First-principles data

Be1 Ge1 Te1 Zr2 (space group P-6m2, No. 187), element: Ge by PBEsol, harmonic, at constant volume → vibrational heat capacity at 298 K from PBEsol harmonic phonon calculations 109.0 J/(mol K)
B1 Ta1 (space group Cmcm, No. 63) by PBEsol, harmonic, at constant volume → vibrational heat capacity at 298 K from PBEsol harmonic phonon calculations 37.0 J/(mol K) [experiment: heat capacity 47.34 J/(mol K) (CrB type)]
Ce1 Ni1 Tl1 (space group P-62m, No. 189), element: Ni by PBEsol, harmonic, at constant volume → vibrational heat capacity at 298 K from PBEsol harmonic phonon calculations 72.9 J/(mol K)
Y3Ni4Zn2 (space group Amm2), element: Zn by PBEsol, harmonic, at constant volume → vibrational heat capacity at 298 K from PBEsol harmonic phonon calculations 216.0 J/(mol K)
Ag2 O3 Ti1 (space group C2/c, No. 15) by PBEsol, harmonic, at constant volume → vibrational heat capacity at 298 K from PBEsol harmonic phonon calculations 124.2 J/(mol K)
NiO (space group Fm-3m) by PBEsol, harmonic, at constant volume → vibrational heat capacity at 298 K from PBEsol harmonic phonon calculations 42.4 J/(mol K) [experiment: heat capacity 44.3 J/(mol K) (298 K)]
As1 Ba2 La1 O6 (space group Fm-3m, No. 225) by PBEsol, harmonic, at constant volume → vibrational heat capacity at 298 K from PBEsol harmonic phonon calculations 205 J/(mol K)
Sc3AsTe (space group P21/m) by PBEsol, harmonic, at constant volume → vibrational heat capacity at 298 K from PBEsol harmonic phonon calculations 117.0 J/(mol K)
Al12 Ta1 V3 (space group P42/mnm, No. 136) by PBEsol, harmonic, at constant volume → vibrational heat capacity at 298 K from PBEsol harmonic phonon calculations 344 J/(mol K)